Computed values

When rhombohedral Mo3S5Se (R3) is calculated with LDA, the E_f is -0.84 eV atom⁻¹. When YbZnSn (P63mc) is calculated with PBEsol, the E_f is -0.57 eV atom⁻¹. We ran HSE06 on rhombohedral Cs3MoO3Cl3 (R3) and found that its E_f is -1.94 eV atom⁻¹. When tetragonal PbTe2 (I4/mcm) is calculated with PBEsol, the E_f is -0.19 eV atom⁻¹. When CaMoO4 (I41/amd) is calculated with r2SCAN, the E_f is -2.71 eV atom⁻¹. As measured, CaMoO4 (I41/a) has a formation enthalpy of -1541.4 kJ/mol, or -2.6626 eV/atom (single crystal, 298 K). When rhombohedral Pt3In4 (R-3m) is calculated with r2SCAN, the E_f is -0.56 eV atom⁻¹. When an isolated sheet of tetragonal antiperovskite Li2HOCl (thickness 1 layer) is calculated with SevenNet-l3i5+D3(BJ) (machine-learned potential), the E_f is -1.63 eV atom⁻¹. We ran PBEsol on triclinic NaNi17CuIn36Sn5 (P1) and found that its E_f is -0.16 eV atom⁻¹.